Simulation summary

* Mg2Ru2Sn in P4/mbm: DFT-r2SCAN atomic volume 18.2 Å3/atom
* MgBeSn2P4 in I-4, (121) surface: DFT-r2SCAN γ_surf 0.87 J/m^2
* CoNi7 in I4/mmm: vdW-DF2 DOS within ~0.2 eV of E_F 1.462 states/eV per atom, electron spin polarization in an energy window around E_F -75.52 %, largest on-site spin moment 1.627 Bohr magnetons
* CaFeB in P4/nmm: r2SCAN+rVV10 average QTAIM atomic volume of Ca 19.9 Å^3, average QTAIM atomic volume of Fe 12.0 Å^3, average QTAIM atomic volume of B 16.3 Å^3
* Ce2RhSi3 in P6/mmm: DFT-r2SCAN distance between nearest silicon atoms 2.37 Å, shortest Rh–Si bond length 2.38 Å, shortest Ce–Rh bond length 3.17 Å, shortest Ce–Si bond length 3.17 Å
* Sr2InSn4 in P21/m: DFT-r2SCAN Fermi-level density of states 0.39 per eV per atom
* Mg2BiS in R-3m: DFT-r2SCAN density of states at the Fermi level with spin-orbit coupling 0.23 per eV per atom
* LiScRhPt in F-43m: DFT-HSE06 elastic stiffness c44 57.78 GPa, Hill-averaged Poisson ratio 0.337, speed of sound (longitudinal, polycrystalline) 4.469 km/s, transverse wave speed c_T in a polycrystalline solid 2.215 km/s, Debye temperature from elastic constants 300.8 K
* film of W(100) [Im-3m] on Ba4As2O(001) [I4/mmm]: r2SCAN+rVV10 shortest distance across the interface 2.60 Å, interface dipole potential 1.98 eV
* Sr2ZrIrO6 in I4/m: DFT-r2SCAN absorptive part of the interband relative permittivity at 0.5 eV 1.2, absorptive part of the interband relative permittivity at 0.75 eV 0.26, absorptive part of the interband relative permittivity at 1 eV 0.08, absorptive part of the interband relative permittivity at 1.25 eV 0.02, absorptive part of the interband relative permittivity at 1.5 eV 0.00, absorptive part of the interband relative permittivity at 2 eV 0.00
* Ti4Au2CN in P-3m1: DFT-r2SCAN absorptive part of the interband relative permittivity at 3 eV 13, absorptive part of the interband relative permittivity at 5 eV 10
* LaTe2S in Cmcm: r2SCAN+rVV10 calculated E_gap with SO coupling 0.00 eV
* AgCrGeSe3 in Cmcm: r2SCAN shifted to the HSE06 gap calculated onset energy in excess of the band gap E_g 0.31 eV, direct absorption edge (α = 10 μm⁻¹) 1.87 eV, coefficient of direct absorption for 589 nm light 21 per μm, η_max of an ideal 0.5 μm thick solar cell (direct transitions only) 23.1 %
* Ga4Al3PAs6 in R3m, +3% uniaxial strain along [0001]: DFT-r2SCAN min. optical phonon freq. at Γ (imag. as negative) 38.63 1/cm
* MnCmGe2O7 in Cmme: r2SCAN+U shifted to the HSE06 gap direct absorption edge (α = 1 μm⁻¹) 3.44 eV, calculated onset energy in excess of the band gap E_g 0.15 eV, direct absorption edge (α = 10 μm⁻¹) 3.74 eV, coefficient of direct absorption for 589 nm light 0.00 per μm, η_max of an ideal 0.5 μm thick solar cell (direct transitions only) 1.4 %
* LaSnSbO6 in P312: DFT-r2SCAN shortest Sb–O bond length 1.99 Å, shortest Sn–O bond length 2.07 Å, shortest La–O bond length 2.47 Å